With r²SCAN+rVV10, we obtain for TaB2(10-11) (P6/mmm) on a NdPdBi(110) (F-43m) substrate a closest atomic contact across the interface of 2.21 Å and a dipole-induced potential shift at the interface of 0.98 eV.
Calculations on rhombohedral BaZn2V2O8 [R-3, no. 148] with DFT-r2SCAN yield a dE_g/dP of 8.1 meV/GPa, a calculated derivative of the band gap with respect to ln V of -0.53 eV, a calculated V(∂Eg^dir/∂V) of -0.45 eV and a bulk modulus of 66.1 GPa.
With r²SCAN shifted to the HSE06 gap + SOC, we obtain for trigonal BaLaNpO6 [P-31c, no. 163] a static index of refraction (electronic only) of 1.97, an ε∞ of 3.87, a refractive index at 589 nm of 2.03, a zero-frequency electronic birefringence Δn(0) of 0.147, a birefringence at 589 nm of 0.163 and a constringence of 18.
Calculations on rhombohedral Al5P3AsSb [R3m, no. 160] with HISS yield a calculated band gap of 0.9 eV.
Calculations on C2H10N12O [P-1] with r²SCAN+rVV10 yield a hull distance of 312 meV/atom, a cohesive energy per atom of 3.97 eV/atom and a mass density of 1.78 g/cc.
Calculations on monoclinic CaMgY2O8 [Cm, no. 8] with DFT-r2SCAN yield a ΔEf of -2.5 eV/atom.
With DFT-r2SCAN, we obtain for hexagonal La2Al3Ge [P-6m2, no. 187] a Vzz at the La nucleus of 3.24 ×10²¹ V/m², an asymmetry parameter of the electric field gradient at La of 0.00, a La quadrupolar coupling magnitude of 16.1 MHz, a highest nuclear quadrupole resonance frequency of lanthanum of 3.46 MHz, a Vzz at the Ge nucleus of -3.95 ×10²¹ V/m² and an asymmetry parameter of the electric field gradient at Ge of 0.00.
With DFT-r2SCAN, we obtain for orthorhombic AgRhCo [Pmm2, no. 25] a density of electronic states g(E) within roughly 0.4 eV on either side of the Fermi level of 0.781 states/eV per atom, a spin polarization around the Fermi energy of -53.21 % and a maximum spin magnetic moment on a single atom of 2.168 μ_B.
Calculations on tetragonal Sc3MgZn4 [I4/mmm, no. 139] with DFT-r2SCAN yield a resistivity ρa at T = 300 K of 26 μΩ-cm and a ρc(300 K) of 23 μΩ-cm.
Calculations on trigonal LiGaPaCl6 [P-31c, no. 163] with DFT-HSE06 yield a calculated direct gap Eg^dir of 3.38 eV.
With HSE06 + SOC, we obtain for electrons in LaO(NO3) [Pcca] (remark: The electrons are so heavy that they may hop rather than move in bands, which the calculation assumes) an absolute Seebeck coefficient S(T = 300 K) at doping level N = 1e+18 cm⁻³ of -768 uV/K, an absolute Seebeck coefficient S(T = 300 K) at doping level N = 1e+19 cm⁻³ of -569 uV/K, an absolute Seebeck coefficient S(T = 300 K) at doping level N = 1e+20 cm⁻³ of -371 uV/K and an absolute Seebeck coefficient S(T = 300 K) at doping level N = 1e+21 cm⁻³ of -172 uV/K.
With DFT-PBEsol, we obtain for hexagonal Ru9Ni [P-6m2, no. 187] a ΔEf of 0.0 eV/atom.
Calculations on tetragonal Y2MgRh5Si2 [P4/mbm, no. 127] with DFT-r2SCAN yield an ωp of 3.44 eV, an rms Fermi velocity ⟨v_F²⟩^(1/2) of 5.85 ×10⁵ m/s, a ρ0 × λ of 25.1 ×10⁻¹⁶ Ω m², a minimum plasma frequency of 1.77 eV, a maximum Drude plasma frequency of 5.41 eV and a product of resistivity and electron mean free path along the most favourable axis of 10.7 ×10⁻¹⁶ Ω m².
Calculations on monoclinic TaMo5 [C2/m, no. 12] with PET-MAD-S 1.6 (machine-learned potential) yield a ΔEf of -0.1 eV/atom.
With DFT-r2SCAN, we obtain for tetragonal La2Cu3GaGe4 [P-4m2, no. 115] an ε1 at 633 nm of 2.3 and an imaginary permittivity ε″ at 633 nm of 24.
With r²SCAN+rVV10, we obtain for rhombohedral Cs3K2CuP2 [R-3m, no. 166] a ΔEf of -0.4 eV/atom.